Ca-Zn-Al compound Ca₂Zn₇Al (P4̄m2)
functional: r2SCAN meta-GGA
imaginary part of the interband dielectric function at 0.5 eV: 64
imaginary part of the interband dielectric function at 0.75 eV: 37
imaginary part of the interband dielectric function at 1 eV: 21
imaginary part of the interband dielectric function at 1.25 eV: 17
imaginary part of the interband dielectric function at 1.5 eV: 17
imaginary part of the interband dielectric function at 2 eV: 14

Y-Ir-Pd-Ga compound Y₂Ir₃PdGa₄ (P4̄m2)
functional: r2SCAN meta-GGA
imaginary part of the interband dielectric function at 3 eV: 11
imaginary part of the interband dielectric function at 5 eV: 6.6

ScNi₅Sb (scandium nickel antimonide) (P4/mmm)
functional: r2SCAN meta-GGA
imaginary part of the interband dielectric function at 3 eV: 13
imaginary part of the interband dielectric function at 5 eV: 7.5

Mg-Al compound Mg₃Al (Imm2)
functional: r2SCAN meta-GGA
imaginary part of the interband dielectric function at 3 eV: 3.8
imaginary part of the interband dielectric function at 5 eV: 0.75

Ni3ZnGa3 (R-3m)
functional: r2SCAN meta-GGA
imaginary part of the interband dielectric function at 3 eV: 7.2
imaginary part of the interband dielectric function at 5 eV: 10

Hf-In compound Hf₃In₄ (P4/mbm)
functional: r2SCAN meta-GGA
imaginary part of the interband dielectric function at 3 eV: 17
imaginary part of the interband dielectric function at 5 eV: 9.4

Ca2Au4Zn3Sn (P-4m2)
functional: r2SCAN meta-GGA
imaginary part of the interband dielectric function at 3 eV: 4.7
imaginary part of the interband dielectric function at 5 eV: 5.4

V-Cu-Al compound V₂CuAl (I4/mmm)
functional: r2SCAN meta-GGA
imaginary part of the interband dielectric function at 0.5 eV: 41
imaginary part of the interband dielectric function at 0.75 eV: 24
imaginary part of the interband dielectric function at 1 eV: 19
imaginary part of the interband dielectric function at 1.25 eV: 19
imaginary part of the interband dielectric function at 1.5 eV: 15
imaginary part of the interband dielectric function at 2 eV: 26

Ag-Zn compound Ag₂Zn₃ (I4/mmm)
functional: r2SCAN meta-GGA
imaginary part of the interband dielectric function at 3 eV: 11
imaginary part of the interband dielectric function at 5 eV: 2.6

MoCoP₂ (molybdenum cobalt phosphide) (Pnma)
functional: r2SCAN meta-GGA
imaginary part of the interband dielectric function at 0.5 eV: 37
imaginary part of the interband dielectric function at 0.75 eV: 21
imaginary part of the interband dielectric function at 1 eV: 23
imaginary part of the interband dielectric function at 1.25 eV: 22
imaginary part of the interband dielectric function at 1.5 eV: 20
imaginary part of the interband dielectric function at 2 eV: 19

Mo-Pd compound MoPd₃ (R3̄m)
functional: r2SCAN meta-GGA
imaginary part of the interband dielectric function at 0.5 eV: 77
imaginary part of the interband dielectric function at 0.75 eV: 56
imaginary part of the interband dielectric function at 1 eV: 56
imaginary part of the interband dielectric function at 1.25 eV: 52
imaginary part of the interband dielectric function at 1.5 eV: 43
imaginary part of the interband dielectric function at 2 eV: 33

Cu-Bi compound Cu₃Bi (P3̄m1)
functional: r2SCAN+rVV10
imaginary part of the interband dielectric function at 3 eV: 8.2
imaginary part of the interband dielectric function at 5 eV: 6.7

Fe-Rh-Cu compound Fe₂RhCu (P4/mmm)
functional: r2SCAN meta-GGA
imaginary part of the interband dielectric function at 3 eV: 16
imaginary part of the interband dielectric function at 5 eV: 6.8

Mg-Pd-Ga compound Mg₂PdGa₈ (P4/mmm)
functional: r2SCAN meta-GGA
imaginary part of the interband dielectric function at 3 eV: 11
imaginary part of the interband dielectric function at 5 eV: 3.2

Pd8Pt2Te (C2/m)
functional: r2SCAN meta-GGA
imaginary part of the interband dielectric function at 3 eV: 10
imaginary part of the interband dielectric function at 5 eV: 5.0

Sr₂Cu₄GaGe₃ (strontium copper gallium germanide) (P4̄m2)
functional: r2SCAN meta-GGA
imaginary part of the interband dielectric function at 3 eV: 7.1
imaginary part of the interband dielectric function at 5 eV: 7.5